According to BEEF-vdW, AlB2-type MnB₂ has a cell volume V (3 atoms) of 23.22 Å³. At the HSEsol level, GaZn₁₆Cd₁₅PTe₃₁ [Cm] shows a conventional cell volume (128 atoms) of 3886 Å³. At the r²SCAN level, Pt₁₆Pd₄As₅Se₁₁ [P1] shows a unit-cell volume of 670.7 Å³ and a number of formula units Z of 1. According to PET-OMat-S (machine-learned potential), NiPt₂Co₅ [R3m] has a unit cell volume (hexagonal axes) of 296.8 Å³, a number of formula units Z of 3 and a volume per atom of 12.37 Å³. At the r2SCAN+rVV10 level, Co4AgAl5 [P4/mmm] shows a volume of the unit cell (Z = 1) of 121.5 Å³. According to r²SCAN, K2Pt3Ge [Cmcm] has a cell volume of 471.6 Å³, a number of formula units Z of 4 and a volume per atom of 19.65 Å³. According to PBEsol+D3, LiH₃O₂ [C2/m] has a cell volume of 166.6 Å³ and a number of atoms in the cell of 24. At the r²SCAN level, epsilon-TiH2 [I4/mmm] shows a cell volume of 42.64 Å³ and a number of atoms in the cell of 6. According to r²SCAN, AlRu₄Ta₂Ti [R3̄m] has a volume of the conventional unit cell (hexagonal axes, Z = 3) of 354.5 Å³. At the PET-OMat-S (machine-learned potential) level, Sr3CrN3 [P63/m] shows a unit-cell volume of 283.9 Å³, a number of atoms in the cell of 14 and a volume per atom of 20.28 Å³. At the PET-MAD-S 1.6 (machine-learned potential) level, TiHfBa₂O₆ [P4/mmm] (remark: doubtful: the cells may differ in a second way, such as a distortion that only some of them made, so their differences needn't come from the stated change) shows a unit-cell volume (10 atoms) of 136.4 Å³. According to r²SCAN, SnRh₂Ba [P6₃/mmc] has a volume of the conventional unit cell of 202.6 Å³ and a number of atoms in the cell of 8. According to PET-OMat-S (machine-learned potential), 9R Li [R3̄m] has a unit-cell volume (hexagonal axes, 9 atoms) of 180.2 Å³. At the r²SCAN level, BiInSc₄N₂ [P6̄m2] shows a unit cell volume (Z = 1) of 139.5 Å³. According to r²SCAN, Os₄ThB₄ [P4₂/n] has a unit cell volume (Z = 2) of 230.8 Å³. At the GGA-PBEsol level, KCs₃I₄ [Cmmm] shows a unit cell volume of 842.0 Å³ and a number of formula units Z of 2. At the GFN1-xTB (tight binding) level, WNb₂TaS₈ [Imm2] (remark: doubtful: it relaxed to a cell whose proportions differ from the given one's by over 8%) shows a unit cell volume (Z = 2) of 380.9 Å³. According to r²SCAN, CuPt-ordered AlGaAs₂ has a volume of the conventional unit cell (hexagonal axes) of 275.1 Å³, a number of formula units Z of 3 and a volume per atom of 22.93 Å³. At the r²SCAN level, ZnPt₂Fe [I4/mmm] shows a unit cell volume of 112.8 Å³ and a number of atoms in the cell of 8. According to PBEsol+D3(BJ), HgLiCsSe₂ [I4̄m2] has a volume of the unit cell (Z = 2) of 259.4 Å³. According to r²SCAN, TiHf₃N [Pm3̄m] has a unit cell volume of 87.54 Å³ and a number of formula units Z of 1. According to r2SCAN+rVV10, Nd3AsSe3 [I4132] has a cell volume V of 1712 Å³, a number of formula units Z of 8 and a volume per atom of 30.57 Å³. According to r2SCAN+rVV10, BeTi₂ [P4/nmm] has a cell volume (Z = 2) of 87.90 Å³. According to r²SCAN, ZnPd₂Sr₄ [Cm] has a unit-cell volume of 915.3 Å³, a number of formula units Z of 4 and a volume per atom of 32.69 Å³. At the MS-PBEl level, InLu₃S [Pm3̄m] shows a unit cell volume of 122.8 Å³ and a number of atoms in the cell of 5. At the HSE06 level, Mo₅Nb₂Ti [I4/mmm] shows a volume of the unit cell of 254.0 Å³, a number of atoms in the cell of 16 and a volume per atom of 15.88 Å³. According to GGA-PBE, TiHfN [Cmmm] has a volume of the conventional unit cell of 167.2 Å³ and a number of formula units Z of 4. According to TPSS, cubic HfSnO₃ has a unit cell volume (Z = 1) of 69.82 Å³. At the r2SCAN+rVV10 level, ScCuSe₂ [C2/m] shows a conventional cell volume (Z = 4) of 326.7 Å³. According to r2SCAN+rVV10, C30H24O4P2 [P-1] has a cell volume V of 599.4 Å³ and a number of atoms in the cell of 60. According to MACE-MPA-0 (machine-learned potential), HfRhAgSn [F-43m] has a unit-cell volume (16 atoms) of 293.5 Å³. At the GGA-PBEsol level, SrCdSi [I-4m2] shows a volume of the conventional unit cell of 309.2 Å³ and a number of atoms in the cell of 12.